Simulation summary

Formula & Symmetry & Theory & Result \\
\hline
Pb$_{3}$Cd$_{2}$Se$_{5}$ & #12 & r2SCAN & unit cell volume (20 atoms) 538.6 Å³ \\
Hf2NbC3 & C2/m & HSE06 & unit cell volume (Z = 2) 143.4 Å³; volume per atom 11.95 Å³ \\
tetragonal Ni$_{3}$P & - & B3LYP & unit cell volume (32 atoms) 354.6 Å³; volume per atom 11.08 Å³ \\
ThMn$_{6}$Ga$_{2}$Sn$_{4}$ & #191 & r2SCAN & volume of the conventional unit cell 247.1 Å³; number of atoms in the cell 13; volume per atom 19.01 Å³ \\